Computed values

Formula & Symmetry & System & Method & Remark & Result \\
\hline
CaMg₂N₂(10-11) deposited on SrMg₂N₂(10-11), lattice match 3 & - & - & r2SCAN+rVV10 with HSE06 band edges & - & hole barrier from CaMg₂N₂ into SrMg₂N₂ -0.0902 eV; electron barrier from SrMg₂N₂ into CaMg₂N₂ 0.271 eV \\
Na₃NiCr₂S₆ & C2/m & - & r2SCAN & - & electron effective mass for density of states calculations 7.7 m0; Nc at 300 K 5.3e+20 cm⁻³; energy separation to the next conduction band of the same spin 0.63 eV; valence-band hole effective mass 2.2 m0; mdh* 2.8 m0; VB effective density of states at 300 K 1.2e+20 cm⁻³ \\
Ga₅Ge₁₂Se₇₄Si₉ glass & - & - & a learned potential & - & mass density ρm 3.807 g/cm^3; total atom concentration 31.335 atoms/nm³; average coordination number 2.536 \\
Mn₃Sb(PO₄)₆ & R3 & - & r2SCAN+U & - & average partial charge on manganese by Bader partitioning 2.17 e; average partial charge on antimony by Bader partitioning 3.32 e; average partial charge on phosphorus by Bader partitioning 3.90 e; average partial charge on oxygen by Bader partitioning -1.39 e \\
Y₆Bi₂SbO₆ & Fmmm & - & MS0 & doubtful: it includes the strain energy of another functional's geometry & mixing enthalpy with respect to I4/mmm Y₂BiO₂ and I4/mmm Y₂SbO₂ 0.579 meV atom⁻¹ \\
Rh3InSnS2 & R-3m & - & r2SCAN & - & average partial charge on rhodium by Bader partitioning -0.17 e; average partial charge on indium by Bader partitioning 0.87 e; average partial charge on tin by Bader partitioning 0.86 e; average partial charge on sulfur by Bader partitioning -0.60 e \\
In₂SnO₅ & Cmcm & In-site vacancy & HSE06 & further charges may be stable & double donor level (+/2+) above Ev 0.75 eV; double donor level (+/2+) below Ec 2.17 eV; donor level (0/+) above Ev 1.62 eV; donor level (0/+) below Ec 1.30 eV; transition level (2-/0) above Ev 1.95 eV; transition level (2-/0) below Ec 0.98 eV \\
Hf₂ZrCN₂ & I4/mmm & - & PBEsol & - & K0 267 GPa \\
Ti₄MoGe₃ & I4/mcm & - & r2SCAN & - & 4p-projected electron count per Ge site in the occupied bands 3.1; occupied Ge 4p band center relative to the Fermi level -3.37 eV \\
Sr₄Ti₃MoO₁₂ & C2/m & - & r2SCAN+U shifted to the HSE06 gap & - & static index of refraction (electronic only) 2.42; high-frequency dielectric constant ε∞ 5.85; 589 nm refractive index 3.72; long-wavelength birefringence 0.038; Δn(589 nm) 0.951; threshold energy for direct absorption of 1 per micrometer 2.00 eV \\
Sr₄Ta₂O₉ & P6₃/m & mobile holes (h⁺) & r2SCAN + spin-orbit coupling & The holes are so heavy that they may hop rather than move in bands, which the calculation assumes & maximum S²σ/τ at 300 K 8.8 ×10¹⁰ W/(m K² s); maximum S²σ/τ at 600 K 8.1 ×10¹⁰ W/(m K² s); maximum S²σ/τ at 900 K 7.8 ×10¹⁰ W/(m K² s) \\
Rb₂GdTmS₄ & P-3m1 & - & r2SCAN+rVV10 & - & nearest-neighbour Tm–S distance 2.73 Å; nearest-neighbour Gd–S distance 2.78 Å; nearest-neighbour Rb–S distance 3.29 Å \\
Zr₂Sn & Pnma & - & r2SCAN & - & elastic constant C44 64.2 GPa; elastic constant C55 37.0 GPa; elastic constant C66 67.9 GPa \\
GeSi7C2 & R3m & neutral C interstitial, 30-atom cell & GFN1-xTB (tight binding) & - & density of states within about 0.4 eV of the Fermi energy 0.172 states/eV per atom \\
CaRh₂Sb₂ & P4/nmm & - & r2SCAN & - & average atomic basin volume of calcium from Bader analysis 14.5 Å³; average atomic basin volume of rhodium from Bader analysis 22.3 Å³; average atomic basin volume of antimony from Bader analysis 23.7 Å³ \\
K₃ErSi₂O₇ & P6₃/mcm & - & r2SCAN & 4f levels left out & energy above hull (E_hull) 0.0 meV atom⁻¹; D_calc 3.80 g/cm^3 \\
Ni₂Pd₂H & P4/mmm & - & PBEsol & - & largest local moment 0.81 μB; saturation magnetization 0.35 T; abs(P(EF)) 79 %; E(lowest non-FM order) − E(FM) 21 meV per magnetic atom \\
Fr₂MnV₂O₆Br₂ & Cmm2 & - & r2SCAN+U & - & size of the spin moment per manganese atom with spin-orbit interaction included 4.06 μB \\
Cs₂LiAsO₄ & Cmc2₁ & - & r2SCAN & signs depend on the cell's orientation & NLO coefficient d33 -1.56 pm/V; NLO coefficient d31 1.50 pm/V; NLO coefficient d32 -0.49 pm/V \\
NiSn2 & Fm-3m & - & PBEsol & - & formation energy per atom -0.22 eV/atom \\
SrAg₄In₈ & I4/mmm & - & r2SCAN & - & superconducting gap Δ 0.13 meV; London length λL 47 nm; SC coherence length (ξ) 950 nm; electronic specific heat coefficient γ including electron-phonon enhancement 15 mJ/(K² mol of formula units); N_↑(EF) + N_↓(EF) 0.31 per eV per atom; ωp 5.3 eV \\
CuFeAlO₄ & P4₁22 & - & r2SCAN+U & - & mean on-site force constant Φii of Cu 122 N/m; mean on-site force constant Φii of Fe 252 N/m; mean on-site force constant Φii of Al 292 N/m; mean on-site force constant Φii of O 215 N/m \\
La₂O₃(0001) covered by NiAl(110) & - & - & r2SCAN+rVV10 & - & separation between the metal and substrate slabs 2.07 Å \\
BaSrCuO3 & C2/m & - & r2SCAN+U & - & energy above hull (E_hull) 7 meV atom⁻¹; D_calc 5.92 g/cm^3 \\
Ba₂LuUO₆ & I4/m & - & r2SCAN+U & - & average atomic basin volume of barium from Bader analysis 23.6 Å³; average atomic basin volume of lutetium from Bader analysis 11.6 Å³; average atomic basin volume of uranium from Bader analysis 14.9 Å³; average atomic basin volume of oxygen from Bader analysis 14.6 Å³ \\
C₁₂H₁₁BrN₂O₂S & P-1 & - & r2SCAN+rVV10 & - & electron effective mass me* at 15° from c 4.1 m0; me* (⊥ bc) 16 m0; electron effective mass at 15° from the normal to the ac plane 20 m0 \\
D023 MgAg₃ & I4/mmm & - & r2SCAN & - & formation energy per atom -0.13 eV/atom \\
SrGa₃ & P6₃/mmc & - & r2SCAN & - & interband imaginary permittivity ε″ at 3 eV 14; interband imaginary permittivity ε″ at 5 eV 7.0 \\
crystalline HfV/amorphous HfSiO₄ stack, with 2 interfacial O atoms per nm² & - & - & r2SCAN with HSE06 band edges & a learned potential made the glass; doubtful & EF − Ev at the interface 4.726 eV \\
MgHSe & C2/m & - & r2SCAN+rVV10 & - & intralayer electron effective mass 0.25 m0; electron effective mass for density of states calculations 0.39 m0; Nc at 300 K 6.2e+18 cm⁻³; energy difference between the first and second conduction bands 0.69 eV; valence-band hole effective mass 3.8 m0; mh* (∥ layers) 3.4 m0 \\
PuHBrCl & R3m & - & r2SCAN+rVV10 & - & size of the spin moment per plutonium atom with spin-orbit interaction included 4.10 μB \\
K₂NaZnF₆ & Fm-3m & - & r2SCAN & - & saturation magnetization 0.083 T; spin polarisation P(EF) -100 % \\